When YPt4Sn12 in Im-3 is calculated with r²SCAN, the Y 4d PDOS at EF (states/eV/Y atom) is 0.58, the Pt 5d PDOS at EF (states/eV/Pt atom) is 0.12, the Sn 5s PDOS at EF (states/eV/Sn atom) is 0.056 and the Sn 5p PDOS at EF (states/eV/Sn atom) is 0.49.
When Mo2TeSe2S in P3m1 is calculated with r²SCAN+rVV10, the Mo 4d PDOS at EF (states/eV/Mo atom) is 0.068, the Te 5s PDOS at EF (states/eV/Te atom) is 0.00, the Te 5p PDOS at EF (states/eV/Te atom) is 0.21, the Se 4p PDOS at EF (states/eV/Se atom) is 0.00 and the S 3p PDOS at EF (states/eV/S atom) is 0.012.
We ran r²SCAN on Sr2Ag4Zn5 in Fmmm and found that its Sr 4d PDOS at EF (states/eV/Sr atom) is 0.87, its Ag 4d PDOS at EF (states/eV/Ag atom) is 0.039 and its Zn 3d PDOS at EF (states/eV/Zn atom) is 0.007.
When HfNi5 in F-43m is calculated with r²SCAN, the Hf 5d PDOS at EF (states/eV/Hf atom) is 0.29 and the Ni 3d PDOS at EF (states/eV/Ni atom) is 0.72.
When Mn3PdP2 in Pmc21 is calculated with r²SCAN, the Mn 3d PDOS at EF (states/eV/Mn atom) is 0.11, the Pd 4d PDOS at EF (states/eV/Pd atom) is 0.059 and the P 3p PDOS at EF (states/eV/P atom) is 0.060.
We ran r²SCAN on Ti3Ge in Pm-3m and found that its Ti 3d PDOS at EF (states/eV/Ti atom) is 0.91, its Ge 4s PDOS at EF (states/eV/Ge atom) is 0.012 and its Ge 4p PDOS at EF (states/eV/Ge atom) is 0.27.
When PrAu3Al7 in R-3c is calculated with r²SCAN, the Pr 5d PDOS at EF (states/eV/Pr atom) is 0.30, the Au 5d PDOS at EF (states/eV/Au atom) is 0.037 and the Al 3p PDOS at EF (states/eV/Al atom) is 0.16.
When Cu6ZnGa2 in C2/m is calculated with r²SCAN, the Cu 3d PDOS at EF (states/eV/Cu atom) is 0.092, the Zn 3d PDOS at EF (states/eV/Zn atom) is 0.009, the Ga 4s PDOS at EF (states/eV/Ga atom) is 0.079 and the Ga 4p PDOS at EF (states/eV/Ga atom) is 0.43.
We ran r²SCAN on LaOsSi in P4/nmm and found that its La 5d PDOS at EF (states/eV/La atom) is 1.16, its La 4f PDOS at EF (states/eV/La atom) is 0.079, its Os 5d PDOS at EF (states/eV/Os atom) is 0.50 and its Si 3p PDOS at EF (states/eV/Si atom) is 0.22.
When Y3CoRu2 in P4/mmm is calculated with r²SCAN, the Y 4d PDOS at EF (states/eV/Y atom) is 0.33, the Co 3d PDOS at EF (states/eV/Co atom) is 0.28 and the Ru 4d PDOS at EF (states/eV/Ru atom) is 0.45.
When Pt5GaAl2 in Pbam is calculated with r²SCAN, the Pt 5d PDOS at EF (states/eV/Pt atom) is 0.29, the Ga 4s PDOS at EF (states/eV/Ga atom) is 0.044, the Ga 4p PDOS at EF (states/eV/Ga atom) is 0.10 and the Al 3p PDOS at EF (states/eV/Al atom) is 0.30.
When SrMgAu10 in Pmmm is calculated with r²SCAN, the Sr 4d PDOS at EF (states/eV/Sr atom) is 0.30 and the Au 5d PDOS at EF (states/eV/Au atom) is 0.073.
We ran r²SCAN+rVV10 on Ba4AlSb4 in P42/nmc and found that its Ba 5d PDOS at EF (states/eV/Ba atom) is 0.24, its Al 3p PDOS at EF (states/eV/Al atom) is 0.009, its Sb 5s PDOS at EF (states/eV/Sb atom) is 0.007 and its Sb 5p PDOS at EF (states/eV/Sb atom) is 1.23.
When La2Pt2Bi in P4/mbm is calculated with r²SCAN+rVV10, the La 5d PDOS at EF (states/eV/La atom) is 0.54, the La 4f PDOS at EF (states/eV/La atom) is 0.071, the Pt 5d PDOS at EF (states/eV/Pt atom) is 0.16, the Bi 6s PDOS at EF (states/eV/Bi atom) is 0.024 and the Bi 6p PDOS at EF (states/eV/Bi atom) is 0.55.
When SrCu9Sn4 in I4/mcm is calculated with r²SCAN, the Sr 4d PDOS at EF (states/eV/Sr atom) is 0.36, the Cu 3d PDOS at EF (states/eV/Cu atom) is 0.053, the Sn 5s PDOS at EF (states/eV/Sn atom) is 0.019 and the Sn 5p PDOS at EF (states/eV/Sn atom) is 0.22.
When ordered SrGa1.5Al2.5 in P-4m2 is calculated with r²SCAN, the Sr 4d PDOS at EF (states/eV/Sr atom) is 0.18, the Ga 4s PDOS at EF (states/eV/Ga atom) is 0.052, the Ga 4p PDOS at EF (states/eV/Ga atom) is 0.19 and the Al 3p PDOS at EF (states/eV/Al atom) is 0.17.
We ran r²SCAN on Ca3CuAu in C2/m and found that its Ca 3d PDOS at EF (states/eV/Ca atom) is 0.58, its Cu 3d PDOS at EF (states/eV/Cu atom) is 0.055 and its Au 5d PDOS at EF (states/eV/Au atom) is 0.035.
We ran r²SCAN on Ca3Au9Sn2 in Immm and found that its Ca 3d PDOS at EF (states/eV/Ca atom) is 0.27, its Au 5d PDOS at EF (states/eV/Au atom) is 0.069, its Sn 5s PDOS at EF (states/eV/Sn atom) is 0.071 and its Sn 5p PDOS at EF (states/eV/Sn atom) is 0.61.
We ran r²SCAN on ScZr in Cmcm and found that its Sc 3d PDOS at EF (states/eV/Sc atom) is 0.84 and its Zr 4d PDOS at EF (states/eV/Zr atom) is 0.75.
We ran r²SCAN+rVV10 on Cs2OsP2 in Ibam and found that its Os 5d PDOS at EF (states/eV/Os atom) is 0.98 and its P 3p PDOS at EF (states/eV/P atom) is 0.65.
When TiCu2Zn3 in P4/mmm is calculated with r²SCAN, the Ti 3d PDOS at EF (states/eV/Ti atom) is 0.82, the Cu 3d PDOS at EF (states/eV/Cu atom) is 0.069 and the Zn 3d PDOS at EF (states/eV/Zn atom) is 0.009.
When Y3InO in Ama2 is calculated with r²SCAN+rVV10, the Y 4d PDOS at EF (states/eV/Y atom) is 0.48, the In 5s PDOS at EF (states/eV/In atom) is 0.011, the In 5p PDOS at EF (states/eV/In atom) is 0.23 and the O 2p PDOS at EF (states/eV/O atom) is 0.021.
We ran r²SCAN on Mg6Ni5Rh in Cmmm and found that its Ni 3d PDOS at EF (states/eV/Ni atom) is 0.35 and its Rh 4d PDOS at EF (states/eV/Rh atom) is 0.21.
We ran r²SCAN on BaRu2Ga2B in P4/mmm and found that its Ba 5d PDOS at EF (states/eV/Ba atom) is 0.43, its Ru 4d PDOS at EF (states/eV/Ru atom) is 0.55, its Ga 4s PDOS at EF (states/eV/Ga atom) is 0.041, its Ga 4p PDOS at EF (states/eV/Ga atom) is 0.43 and its B 2p PDOS at EF (states/eV/B atom) is 0.097.